Calculated properties

With optB88-vdW, we obtain for BaSe₂Mo₂O₁₁ in Cmc2₁ a conventional cell volume of 1006 Å³ and a number of atoms in the cell of 64.

With PET-OMAD-S (machine-learned potential), we obtain for Zr3Si3N8 in R3 a unit cell volume (hexagonal axes) of 488.0 Å³ and a number of formula units Z of 3.

Calculations on ZrHf2SiC4 in R3m with optPBE-vdW yield a conventional cell volume (hexagonal axes, Z = 3) of 283.3 Å³.

Calculations on LiAgGeS₃ in P2₁ with r2SCAN yield a volume of the conventional unit cell (Z = 2) of 254.8 Å³ and a volume per atom of 21.23 Å³.

With SevenNet-l3i5 (machine-learned potential), we obtain for TiNiGe in Pnma a cell volume V (12 atoms) of 168.1 Å³.

With PBE, we obtain for LuNbO4 in P-4m2 a volume of the unit cell of 69.01 Å³ and a number of formula units Z of 1.

With r2SCAN, we obtain for Ca₂Y₃Ni₁₀Ir₂ in Imm2 a cell volume (Z = 2) of 541.6 Å³.

Calculations on Cu₈Ge in Cmcm with r2SCAN+rVV10 yield a unit cell volume (36 atoms) of 420.1 Å³.